Q: What does r²SCAN give for Ti5VIr4 (Pmma)?
A: The volume of the conventional unit cell is 300.2 Å³ and the number of atoms in the cell is 20.

Task: estimate the HSE06 result for VCo (P2/m).
Answer: volume of the conventional unit cell (Z = 3) 67.73 Å³

Task: estimate the MACE-MPA-0 (machine-learned potential) result for Zr6FeSe2 (P-62m).
Answer: volume of the conventional unit cell 173.7 Å³ and number of formula units Z 1

Task: estimate the rigid-ion Morse (force field) result for trigonal MgZn2O3 (P-3m1).
Answer: volume of the conventional unit cell (6 atoms) 55.25 Å³

Task: estimate the PBEsol result for Cr3Si-type Mo3Al.
Answer: volume of the conventional unit cell (8 atoms) 119.2 Å³

Q: What does r²SCAN give for tetragonal Y5Al (P4/mmm)?
A: The volume of the conventional unit cell (6 atoms) is 181.8 Å³.

Q: What does r²SCAN give for NaCrTe2 (P-3m1)?
A: The volume of the conventional unit cell is 105.5 Å³ and the number of atoms in the cell is 4.

Task: estimate the r²SCAN result for orthorhombic Na7O2(PO4) (Pna21).
Answer: volume of the conventional unit cell 753.8 Å³ and number of formula units Z 4

Q: What does PET-OMat-S (machine-learned potential) give for HfZrO4 (C2/m)?
A: The volume of the conventional unit cell is 344.8 Å³ and the number of atoms in the cell is 24.

Q: What does PBEsol give for NiSe2 (C2/m)?
A: The volume of the conventional unit cell is 310.1 Å³, the number of formula units Z is 6 and the volume per atom is 17.23 Å³.

Q: What does r²SCAN give for orthorhombic Mg2Rh3Be (Cmmm)?
A: The volume of the conventional unit cell is 320.9 Å³ and the number of atoms in the cell is 24.

Task: estimate the LDA result for Mo3WO12 (P1).
Answer: volume of the conventional unit cell 193.7 Å³ and number of formula units Z 1